Calculated properties

With r2SCAN+rVV10, we obtain for BiSc3Te2 (I4/mmm) an average Bader charge of Bi of -1.62 e, an average Bader charge of Sc of 1.53 e and an average Bader charge of Te of -1.48 e. Calculations on Ba2PtAg3 (Fmmm) with DFT-r2SCAN yield an average Bader charge of Ba of 1.31 e, an average Bader charge of Pt of -1.15 e and an average Bader charge of Ag of -0.49 e. With DFT-r2SCAN, we obtain for CsTlZnF4 (P2_1/m) an average Bader charge of Cs of 0.93 e, an average Bader charge of Tl of 0.85 e, an average Bader charge of Zn of 1.42 e and an average Bader charge of F of -0.80 e. With DFT-r2SCAN, we obtain for Ni6RuPt (P4/mmm) an average Bader charge of Ni of 0.13 e, an average Bader charge of Ru of -0.06 e and an average Bader charge of Pt of -0.70 e.